First-principles data

Ni3Pt8Zn in P-3m1 / DFT-r2SCAN / unit cell volume 170.9 Å³ / number of atoms in the cell 12 / volume per atom 14.24 Å³
trigonal Cl8 Li1 Mn2 Tl3 in P-3m1 / r²SCAN+U+rVV10 / unit cell volume 379.7 Å³ / number of formula units Z 1 / volume per atom 27.12 Å³
tetragonal Br2 Cl4 Cs2 Nb1 in I4/mmm / DFT-PBEsol / cell volume V 556.8 Å³ / number of formula units Z 2 / volume per atom 30.94 Å³
C15 ZrNi2 / DFT-HSE06 / unit cell volume (24 atoms) 330.6 Å³
orthorhombic Ga2 Sr1 Te4 in Cccm / DFT-r2SCAN / unit-cell volume 946.7 Å³ / number of formula units Z 4
monoclinic I4 In1 Na1 Rb2 in P2/m / r²SCAN+rVV10 / cell volume (8 atoms) 342.6 Å³
NiAu4Li in P4/mmm / r²SCAN+rVV10 / unit-cell volume (6 atoms) 91.60 Å³ / volume per atom 15.27 Å³
otavite (CdCO3) in R-3c / DFT-PBE / conventional cell volume (hexagonal axes, Z = 6) 361.8 Å³
orthorhombic Bi1 O4 V1 in Pbcn / DFT-PBEsol / cell volume 314.6 Å³ / number of formula units Z 4
orthorhombic Co2 La3 Sn7 in Cmmm / DFT-PBEsol / cell volume V 571.7 Å³ / number of atoms in the cell 24 / volume per atom 23.82 Å³
cubic Co1 Mn3 in Pm-3m / r²SCAN+rVV10 (remark: doubtful) / volume of the unit cell 40.69 Å³ / number of formula units Z 1
orthorhombic Mn1 O2 Zn1 in Pna21 / r²SCAN+U / unit cell volume (Z = 4) 201.1 Å³